| compound | space group | method | result |
|---|---|---|---|
| Fe5O8 | C2/m | r2SCAN meta-GGA | volume of the unit cell 258.7 Å³; number of formula units Z 2; volume per atom 9.949 Å³ |
| ZnO | F-43m | DFT-LDA | unit cell volume 90.53 Å³; number of atoms in the cell 8 |